DFT (r2SCAN) predicts that Pt<sub>6</sub>Ca<sub>2</sub>Si [C2/m, No. 12] has a unit cell volume (Z = 2) of 317.0 Å³ and a volume per atom of 17.61 Å³.
r2SCAN+rVV10 predicts that GaMgSbSe [Pmn2<sub>1</sub>, No. 31] has a volume of the conventional unit cell (8 atoms) of 220.6 Å³.
DFT (r2SCAN) gives NiCo<sub>4</sub> [I4/m, No. 87] a unit cell volume (10 atoms) of 107.0 Å³ and a volume per atom of 10.70 Å³.
DFT (r2SCAN) predicts that Fe<sub>5</sub>SiB<sub>2</sub> [I4/mcm, No. 140] has a unit-cell volume of 315.8 Å³ and a number of atoms in the cell of 32.
N12 gives Pt<sub>3</sub>Nb [Pm-3m, No. 221] a unit cell volume (4 atoms) of 62.07 Å³.
DFT-PBEsol predicts that AlPdLi<sub>2</sub> [F-43m, No. 216] has a unit cell volume of 219.8 Å³ and a number of formula units Z of 4.
PET-OMat-S (machine-learned potential) gives MnFePtNi [Pmmm] (remark: not the ground state) a volume of the unit cell (4 atoms) of 47.64 Å³.
DFT (r2SCAN) gives calcium superoxide [I4/mcm, No. 140] a cell volume of 258.2 Å³ and a number of atoms in the cell of 20.
DFT (r2SCAN) gives Sm₂CuGe₂O₈ [Cm, #8] a volume of the conventional unit cell (52 atoms) of 647.9 Å³ and a volume per atom of 12.46 Å³.
PET-OMat-S (machine-learned potential) predicts that LuPtCu4 [F-43m] has a unit cell volume (24 atoms) of 340.2 Å³.
PBEsol+D3 predicts that InRbO<sub>2</sub> [R-3m, No. 166] has a volume of the conventional unit cell (hexagonal axes, Z = 3) of 182.8 Å³.
DFT (r2SCAN) gives In<sub>2</sub>BaTe<sub>4</sub> [P4/nbm, No. 125] a cell volume of 542.0 Å³ and a number of formula units Z of 2.
AM05 gives NbRuN [P4/nmm] a cell volume of 71.11 Å³ and a number of atoms in the cell of 6.
hybrid DFT (HSE06) gives BaIrF6 [R-3] a unit cell volume (hexagonal axes, Z = 3) of 359.8 Å³ and a volume per atom of 14.99 Å³.
PET-OMAD-S (machine-learned potential) gives YScPd2Ga2 [P-3m1] a unit-cell volume of 108.9 Å³ and a number of atoms in the cell of 6.
DFT-PBEsol predicts that IrSrBa<sub>2</sub>O<sub>6</sub> [Fm-3m, No. 225] (remark: not the ground state) has a unit cell volume of 624.6 Å³ and a number of formula units Z of 4.
DFT (r2SCAN) gives Sn<sub>4</sub>CoNi [I422, No. 97] a conventional cell volume (12 atoms) of 220.0 Å³.
DFT-PBEsol predicts that MoZnN<sub>2</sub> [P6<sub>3</sub>/mmc, No. 194] has a unit cell volume of 77.10 Å³, a number of formula units Z of 2 and a volume per atom of 9.638 Å³.
DFT-PBE gives HfNbCN [P4/mmm] a unit cell volume (4 atoms) of 46.39 Å³.
LAK predicts that lanthanum hexaboride [Pm-3m, No. 221] has a unit cell volume (Z = 1) of 72.52 Å³.
DFT (r2SCAN) predicts that Ba2ZrSnO6 [Fm-3m] has a volume of the conventional unit cell of 579.5 Å³ and a number of atoms in the cell of 40.
optB86b-vdW predicts that CaTiAs2O8 [P-3] has a unit cell volume (12 atoms) of 158.8 Å³.
DFT (r2SCAN) gives barium azide [P2<sub>1</sub>/m, No. 11] a volume of the conventional unit cell (14 atoms) of 227.5 Å³ and a volume per atom of 16.25 Å³.
DFT (r2SCAN) predicts that Mo3P2 [P4/mbm] has a conventional cell volume (Z = 2) of 140.7 Å³.